compound; symmetry; theory; result
GaO; P41212; MACE-MPA-0 (machine-learned potential); "unit cell volume 260.9 Å³; number of formula units Z 8"
PtTe (platinum telluride); P63/mmc, hexagonal; GGA-PBEsol; "cell volume (Z = 2) 85.66 Å³; volume per atom 21.41 Å³"
Rh4Pd5Si4 (rhodium palladium silicide); I4/m, tetragonal; r²SCAN; "volume of the unit cell 359.8 Å³; number of formula units Z 2"
GeSSe; P3m1; LDA; "cell volume 60.03 Å³; number of formula units Z 1; volume per atom 20.01 Å³"
intermetallic AgNi4In; P-6m2, hexagonal; MACE-MPA-0 (machine-learned potential); volume of the unit cell (Z = 1) 82.53 Å³
eta2-CuAl; C2/m; r²SCAN; "unit cell volume 273.0 Å³; number of formula units Z 10"
CsBi2CuS4 (cesium bismuth copper sulfide); Cmc21, orthorhombic; r2SCAN+rVV10; "volume of the conventional unit cell 827.5 Å³; number of formula units Z 4"
intermetallic Co5Ni3; Cmmm, orthorhombic; MEAM (force field); "conventional cell volume 176.3 Å³; number of atoms in the cell 16"
rocksalt yttrium(III) phosphide; Fm-3m, cubic; r²SCAN; "cell volume V 183.5 Å³; number of formula units Z 4"
Mg3Zn3Y4Mn2; I4/mmm; GGA-PBEsol; "cell volume 498.5 Å³; number of formula units Z 2"
Cd3BeO4 (cadmium beryllium oxide); Pmn21, orthorhombic; r²SCAN; unit cell volume (Z = 2) 210.7 Å³
B2NP; P-3m1; GFN1-xTB (tight binding); "cell volume V 82.28 Å³; number of formula units Z 2"
Y2S2Te; I4/mmm, tetragonal; GGA-PBEsol; "volume of the unit cell 260.2 Å³; number of atoms in the cell 10"
BaSrHfPbO6; Pmm2, orthorhombic; GGA-PBE; "volume of the conventional unit cell 152.0 Å³; number of formula units Z 1; volume per atom 15.20 Å³"
intermetallic AuAl2Bi2; C2/c, monoclinic; GGA-PBEsol; unit-cell volume (Z = 4) 468.3 Å³
Ga3Te2Se2; C2/m, monoclinic; PET-OMat-S (machine-learned potential); unit-cell volume (Z = 2) 348.0 Å³
AgAuCdSiS4; I-4, tetragonal; LDA; volume of the unit cell (Z = 2) 336.8 Å³
TaNbO5 (tantalum niobium oxide); I4mm, tetragonal; MACE-MPA-0+D3(BJ) (machine-learned potential); "unit cell volume 268.6 Å³; number of atoms in the cell 14; volume per atom 19.19 Å³"
CaCdTe2 (calcium cadmium telluride); P-421m, tetragonal; r²SCAN; "unit cell volume 258.7 Å³; number of atoms in the cell 8; volume per atom 32.34 Å³"
TlSe-type thallium indium telluride; I4/mcm, tetragonal; LDA; cell volume V (16 atoms) 478.9 Å³
PdPtAsI; P3m1, trigonal; r²SCAN; "volume of the unit cell 85.20 Å³; number of formula units Z 1"
Sn5CdS6 (tin cadmium sulfide); C2/m, monoclinic; HSE; "unit cell volume 582.4 Å³; number of atoms in the cell 24; volume per atom 24.27 Å³"
rhombohedral elemental bismuth; R-3m, rhombohedral; PBE+D3(BJ); cell volume V (hexagonal axes, 6 atoms) 206.8 Å³
ThIn2F6 (thorium indium fluoride); P-62m, hexagonal; SevenNet-l3i5 (machine-learned potential); volume of the unit cell (9 atoms) 162.9 Å³